- AgRbSiBr<sub>6</sub> in P312: rMS-RPBEl unit cell volume 350.7 Å³, number of formula units Z 1, volume per atom 38.96 Å³
- iridium cobalt nickel silicide IrCoNi<sub>2</sub>Si<sub>8</sub> in P4mm: DFT (PBE) unit cell volume (12 atoms) 165.2 Å³, volume per atom 13.77 Å³
- Mn-Ga compound MnGa<sub>4</sub> in Im-3m: DFT (PBEsol) cell volume (Z = 2) 169.6 Å³
- orthorhombic zirconium ruthenium phosphide: PET-OMat-S (machine-learned potential) unit-cell volume 184.6 Å³, number of atoms in the cell 12
- CrVO3 in R3c: SevenNet-l3i5 (machine-learned potential) cell volume V (hexagonal axes) 315.5 Å³, number of atoms in the cell 30, volume per atom 10.52 Å³
- half-Heusler LiInSn in F-43m: PET-OMAD-S (machine-learned potential) unit cell volume (12 atoms) 297.9 Å³, volume per atom 24.83 Å³
- Ti-Rh-Zn compound Ti<sub>3</sub>RhZn<sub>2</sub> in P4mm: DFT (r2SCAN) cell volume 91.26 Å³, number of formula units Z 1, volume per atom 15.21 Å³
- tetragonal hafnium oxide: MACE-MPA-0 (machine-learned potential) unit cell volume (Z = 2) 67.51 Å³, volume per atom 11.25 Å³
- Ta-V-Mo compound TaV<sub>2</sub>Mo<sub>3</sub> in I4/mmm: PET-MAD-S 1.6 (machine-learned potential) cell volume (Z = 4) 368.5 Å³, volume per atom 15.36 Å³
- barium lead tin oxide BaPbSn<sub>2</sub>O<sub>6</sub> in Cm: MACE-MPA-0+D3(BJ) (machine-learned potential) unit-cell volume (20 atoms) 284.0 Å³
- hafnium lead oxide HfPbO<sub>4</sub> in Cmmm: TM unit-cell volume (12 atoms) 160.4 Å³
- BeCd<sub>5</sub>S<sub>3</sub>Se<sub>3</sub> in P3m1: DFT (PBEsol) unit cell volume (12 atoms) 293.7 Å³